Simulation summary

amorphous Ge17Sb18Te65 (at.%); a learned potential; mass per unit volume: 5.731 g/cc; total atom concentration: 29.447 atoms/nm³; average coordination: 2.970
tetragonal VNi5Zn2 (space group I4/mmm); r2SCAN; hyperbolic spectral bandwidth Δ(ħω): 0.00 eV; mean interband ε″ (800–2500 nm): 52
cubic VRu2Si (space group Fm-3m), at 10 GPa; WC (remark: not the ground state); net magnetic moment μ: 0.20 Bohr magnetons per atom
Zn3(AsO4)2 (space group P21/c); r2SCAN; peak center of the strongest Raman line: 852 cm^-1; area percentage of the strongest Raman peak: 38; scattering efficiency of the strongest Raman line: 210 ×10⁻⁹ per cm per sr; Raman efficiency summed over all modes: 550 ×10⁻⁹ per cm per sr; average high-frequency dielectric constant ε∞: 3.17
Y2Co2Cu (space group Immm); r2SCAN with spin–orbit coupling; Y orbital magnetic moment (spin quantization axis along a): 0.001 Bohr magnetons; Co orbital magnetic moment (spin quantization axis along a): 0.065 Bohr magnetons; Co orbital moment for magnetization along the c axis: 0.066 Bohr magnetons
amorphous Al0.54Hf0.46O1.603N0.084; r2SCAN+rVV10 (remark: a learned potential made the glass); mass per unit volume: 6.54 g/cc
LiSr2PaS5 (space group Cmc21); r2SCAN+rVV10; ΔE(VB1–VB2): 0.00 eV
Rh5Al (space group P4/mmm); LAK; ΔEf: -0.32 eV/atom